Computed values

Crystal	Symmetry	Method	Remark	Result
hexagonal CaRh6SiAs3	#187	DFT (r2SCAN)	-	distance to the convex hull 0.0 meV atom⁻¹; cohesive energy 5.19 eV per atom; electronic DOS g(E_F) 0.43 per eV per atom; γ_bare 11.2 mJ/(mol K²); crystal density 9.06 g/cm^3
orthorhombic Er-Pt-Al compound ErPt3Al5	#62	DFT (r2SCAN)	4f levels left out	distance to the convex hull 0.0 meV atom⁻¹; electronic DOS g(E_F) 0.30 per eV per atom; γ_bare 6.30 mJ/(mol K²); crystal density 9.71 g/cm^3; formation energy per atom including spin-orbit coupling -1.079 eV per atom
orthorhombic Ta-Rh-Al compound Ta2Rh5Al	#55	DFT (r2SCAN)	-	distance to the convex hull 0.0 meV atom⁻¹; cohesive energy 6.63 eV per atom; electronic DOS g(E_F) 0.13 per eV per atom; γ_bare 2.40 mJ/(mol K²); crystal density 12.91 g/cm^3; formation energy per atom including spin-orbit coupling -0.793 eV per atom
rhombohedral nickel selenide Ni2Se3	#167	DFT (r2SCAN)	-	distance to the convex hull 53 meV atom⁻¹; cohesive energy 3.68 eV per atom; electronic DOS g(E_F) 0.49 per eV per atom; γ_bare 5.80 mJ/(mol K²); crystal density 6.78 g/cm^3
tetragonal Ca-Cu-In compound Ca5Cu2In	#140	DFT (r2SCAN)	-	distance to the convex hull 6 meV atom⁻¹; cohesive energy 2.82 eV per atom; electronic DOS g(E_F) 0.55 per eV per atom; γ_bare 10.24 mJ/(mol K²); crystal density 3.20 g/cm^3
Cu2Ag3Au3	Immm	DFT (r2SCAN)	-	distance to the convex hull 27 meV atom⁻¹; cohesive energy 3.37 eV per atom; electronic DOS g(E_F) 0.27 per eV per atom; γ_bare 5.04 mJ/(mol K²); crystal density 13.58 g/cm^3; formation energy per atom including spin-orbit coupling -0.038 eV per atom
orthorhombic Sc2HfNiIr2Al3	#38	DFT (r2SCAN)	-	distance to the convex hull 60 meV atom⁻¹; cohesive energy 5.79 eV per atom; electronic DOS g(E_F) 0.60 per eV per atom; γ_bare 12.60 mJ/(mol K²); crystal density 8.86 g/cm^3; formation energy per atom including spin-orbit coupling -0.883 eV per atom
Ru4Ga3Sn	P4/mmm	DFT (r2SCAN)	-	distance to the convex hull 25 meV atom⁻¹; cohesive energy 4.87 eV per atom; electronic DOS g(E_F) 0.78 per eV per atom; γ_bare 14.72 mJ/(mol K²); crystal density 10.68 g/cm^3; formation energy per atom including spin-orbit coupling -0.251 eV per atom
orthorhombic strontium zinc scandium oxide Sr2ZnScO5	#36	DFT (r2SCAN)	-	distance to the convex hull 114 meV atom⁻¹; cohesive energy 5.27 eV per atom; electronic DOS g(E_F) 0.51 per eV per atom; γ_bare 10.80 mJ/(mol K²); crystal density 5.07 g/cm^3
hexagonal Ag-Zn compound AgZn15	#187	DFT (r2SCAN)	-	distance to the convex hull 5 meV atom⁻¹; cohesive energy 1.57 eV per atom; electronic DOS g(E_F) 0.17 per eV per atom; γ_bare 6.2 mJ/(mol K²); crystal density 7.93 g/cm^3
Y6Ge2SiTe3	C2/m	r2SCAN+rVV10	-	distance to the convex hull 6 meV atom⁻¹; cohesive energy 5.27 eV per atom; electronic DOS g(E_F) 0.11 per eV per atom; γ_bare 3.1 mJ/(mol K²); crystal density 5.51 g/cm^3; formation energy per atom including spin-orbit coupling -1.386 eV per atom
triclinic calcium chromium nitride Ca3Cr3N5	#2	DFT (r2SCAN)	-	distance to the convex hull 110 meV atom⁻¹; cohesive energy 4.61 eV per atom; electronic DOS g(E_F) 0.23 per eV per atom; γ_bare 5.8 mJ/(mol K²); crystal density 3.93 g/cm^3
monoclinic Ti-Ni-Pt compound Ti6NiPt5	#12	DFT (r2SCAN)	-	distance to the convex hull 36 meV atom⁻¹; cohesive energy 5.98 eV per atom; electronic DOS g(E_F) 0.64 per eV per atom; γ_bare 18.0 mJ/(mol K²); crystal density 12.15 g/cm^3; formation energy per atom including spin-orbit coupling -0.873 eV per atom
trigonal cobalt gallium germanide Co2GaGe2	#164	DFT (r2SCAN)	-	distance to the convex hull 50 meV atom⁻¹; cohesive energy 4.08 eV per atom; electronic DOS g(E_F) 0.30 per eV per atom; γ_bare 3.50 mJ/(mol K²); crystal density 8.23 g/cm^3
tetragonal Fe-Pd-Ag compound FePd6Ag	#123	DFT (r2SCAN)	-	distance to the convex hull 21 meV atom⁻¹; cohesive energy 4.12 eV per atom; electronic DOS g(E_F) 0.80 per eV per atom; γ_bare 15.04 mJ/(mol K²); crystal density 11.16 g/cm^3
Rh4CuGa3	R-3m	DFT (r2SCAN)	-	distance to the convex hull 0.0 meV atom⁻¹; cohesive energy 4.90 eV per atom; electronic DOS g(E_F) 0.34 per eV per atom; γ_bare 6.32 mJ/(mol K²); crystal density 10.7 g/cm^3
orthorhombic chromium manganese carbide Cr2MnC2	#63	DFT (r2SCAN)	-	distance to the convex hull 68 meV atom⁻¹; cohesive energy 5.04 eV per atom; electronic DOS g(E_F) 0.56 per eV per atom; γ_bare 6.55 mJ/(mol K²); crystal density 6.69 g/cm^3
monoclinic Pd-Ag-Al compound Pd8Ag2Al	#12	DFT (r2SCAN)	-	distance to the convex hull 17 meV atom⁻¹; cohesive energy 4.09 eV per atom; electronic DOS g(E_F) 0.77 per eV per atom; γ_bare 20.0 mJ/(mol K²); crystal density 10.9 g/cm^3
Ag2Au	Cmcm	DFT (r2SCAN)	-	distance to the convex hull 7 meV atom⁻¹; cohesive energy 3.11 eV per atom; electronic DOS g(E_F) 0.27 per eV per atom; γ_bare 1.92 mJ/(mol K²); crystal density 13.13 g/cm^3; formation energy per atom including spin-orbit coupling -0.056 eV per atom
Ca2ZrIr4Ge3	P-4m2	DFT (r2SCAN)	-	distance to the convex hull 25 meV atom⁻¹; cohesive energy 5.77 eV per atom; electronic DOS g(E_F) 0.46 per eV per atom; γ_bare 10.9 mJ/(mol K²); crystal density 10.25 g/cm^3; formation energy per atom including spin-orbit coupling -0.757 eV per atom
rhombohedral ordered PdIn0.75Ga0.25	#146	DFT (r2SCAN)	-	distance to the convex hull 20 meV atom⁻¹; cohesive energy 3.88 eV per atom; electronic DOS g(E_F) 0.30 per eV per atom; γ_bare 1.42 mJ/(mol K²); crystal density 10.16 g/cm^3
monoclinic iron platinum arsenide Fe3PtAs8	#10	DFT (r2SCAN)	-	distance to the convex hull 37 meV atom⁻¹; cohesive energy 3.76 eV per atom; electronic DOS g(E_F) 0.18 per eV per atom; γ_bare 5.2 mJ/(mol K²); crystal density 8.09 g/cm^3; formation energy per atom including spin-orbit coupling -0.210 eV per atom
orthorhombic Sr-Ni-Ga compound SrNiGa2	#63	DFT (r2SCAN)	-	distance to the convex hull 22 meV atom⁻¹; cohesive energy 3.52 eV per atom; electronic DOS g(E_F) 0.48 per eV per atom; γ_bare 4.52 mJ/(mol K²); crystal density 5.91 g/cm^3
orthorhombic Ti-Fe-Ga compound Ti8FeGa2	#71	DFT (r2SCAN)	-	distance to the convex hull 56 meV atom⁻¹; cohesive energy 4.58 eV per atom; electronic DOS g(E_F) 0.61 per eV per atom; γ_bare 15.9 mJ/(mol K²); crystal density 5.44 g/cm^3
orthorhombic Sc-Mo compound ScMo5	#65	DFT (r2SCAN)	-	distance to the convex hull 22 meV atom⁻¹; cohesive energy 5.34 eV per atom; electronic DOS g(E_F) 0.52 per eV per atom; γ_bare 7.38 mJ/(mol K²); crystal density 8.96 g/cm^3
monoclinic rubidium nickel chloride Rb3Ni2Cl8	#5	r2SCAN+U+rVV10	-	distance to the convex hull 130 meV atom⁻¹; electronic DOS g(E_F) 0.27 per eV per atom; γ_bare 8.3 mJ/(mol K²); crystal density 2.94 g/cm^3
Sc3Co2	C2/m	DFT (r2SCAN)	-	distance to the convex hull 105 meV atom⁻¹; cohesive energy 4.44 eV per atom; electronic DOS g(E_F) 0.56 per eV per atom; γ_bare 6.65 mJ/(mol K²); crystal density 4.64 g/cm^3
orthorhombic strontium calcium silicide SrCaSi3	#63	DFT (r2SCAN)	-	distance to the convex hull 25 meV atom⁻¹; cohesive energy 4.05 eV per atom; electronic DOS g(E_F) 0.38 per eV per atom; γ_bare 4.45 mJ/(mol K²); crystal density 3.05 g/cm^3
tetragonal vanadium telluride V2Te	#129	r2SCAN+rVV10	-	distance to the convex hull 221 meV atom⁻¹; cohesive energy 4.33 eV per atom; electronic DOS g(E_F) 0.55 per eV per atom; γ_bare 3.93 mJ/(mol K²); crystal density 6.93 g/cm^3; formation energy per atom including spin-orbit coupling -0.197 eV per atom
monoclinic palladium gallium antimonide Pd3GaSb	#11	DFT (r2SCAN)	-	distance to the convex hull 91 meV atom⁻¹; cohesive energy 4.00 eV per atom; electronic DOS g(E_F) 0.31 per eV per atom; γ_bare 3.65 mJ/(mol K²); crystal density 9.69 g/cm^3; formation energy per atom including spin-orbit coupling -0.461 eV per atom
SrPt2ZnAl	I-4m2	DFT (r2SCAN)	-	distance to the convex hull 22 meV atom⁻¹; cohesive energy 4.55 eV per atom; electronic DOS g(E_F) 0.38 per eV per atom; γ_bare 4.55 mJ/(mol K²); crystal density 9.59 g/cm^3; formation energy per atom including spin-orbit coupling -0.875 eV per atom
cubic chromium manganese carbide CrMn22C6	#225	DFT (r2SCAN)	-	distance to the convex hull 111 meV atom⁻¹; cohesive energy 4.11 eV per atom; electronic DOS g(E_F) 0.53 per eV per atom; γ_bare 36.2 mJ/(mol K²); crystal density 7.27 g/cm^3